First-principles data

cubic AlFeMnPt in F4̄3m; WC; unit-cell volume (Z = 4) 203.7 Å³; volume per atom 12.73 Å³
Ca3In6BiSb2 in C2/m; PBEsol; unit-cell volume (Z = 2) 629.7 Å³
Na2HgSn in F-43m; AM05; unit-cell volume (Z = 4) 380.1 Å³; volume per atom 23.76 Å³
hcp zirconium; PBEsol; unit-cell volume (2 atoms) 44.94 Å³
cubic AgBa₄K₃Nb₄O₂₄Zr₄ in P4̄3m; r2SCAN; unit-cell volume 552.8 Å³; number of formula units Z 1; volume per atom 13.82 Å³
rhombohedral lead hafnate in R3m; PBEsol; unit-cell volume (hexagonal axes) 211.2 Å³; number of formula units Z 3
monoclinic C₃MgN₂Ti₄ in C2/m; r2SCAN; unit-cell volume (40 atoms) 399.6 Å³
cubic PtZn in Pm3̄m; revPBE; unit-cell volume 29.75 Å³; number of atoms in the cell 2
hexagonal O₁₁SrTa₄ in P6₃22; r2SCAN; unit-cell volume 419.8 Å³; number of formula units Z 2
monoclinic CaCrO₆Te in C2; r²SCAN+U+rVV10; unit-cell volume 222.8 Å³; number of atoms in the cell 18
CrGeO4 in C2/m; r²SCAN+U; unit-cell volume 113.5 Å³; number of formula units Z 2; volume per atom 9.460 Å³
monoclinic AlIn₃N₄ in Cm; GFN1-xTB (tight binding); unit-cell volume (16 atoms) 257.3 Å³
CdGa2HfO6 in P-6m2; r2SCAN; unit-cell volume (10 atoms) 127.3 Å³
Ti2ZnN in R-3m; r2SCAN; unit-cell volume (hexagonal axes) 155.6 Å³; number of atoms in the cell 12
triclinic bismuth sulfobromide in P1̄; r²SCAN+D3(BJ); unit-cell volume (6 atoms) 168.8 Å³
monoclinic MoS₄SeTe₃W₃ in Pm; rev-vdW-DF2; unit-cell volume 253.6 Å³; number of atoms in the cell 12
monoclinic Al₈C₃Ge₃ in Cm; LDA; unit-cell volume 432.4 Å³; number of formula units Z 2
trigonal CN₂Ti₃ in P3̄m1; PBEsol; unit-cell volume 57.02 Å³; number of formula units Z 1
orthorhombic Al₆Co₂IrTi₃ in Cmmm; rev-vdW-DF2; unit-cell volume 339.2 Å³; number of formula units Z 2
tetragonal KNaSe in P4/nmm; r²SCAN+rVV10; unit-cell volume (6 atoms) 169.7 Å³; volume per atom 28.28 Å³
SrLa3Al8 in P3m1; PBEsol; unit-cell volume (Z = 1) 265.5 Å³; volume per atom 22.12 Å³
hexagonal N₅TaW₄ in P6̄m2; PBEsol; unit-cell volume (10 atoms) 102.1 Å³
cubic gallium arsenide; Tersoff (force field); unit-cell volume (8 atoms) 180.6 Å³
hexagonal AuSc₃Si₂Y₃ in P6̄2m; vdW-DF3-opt2; unit-cell volume (Z = 1) 203.6 Å³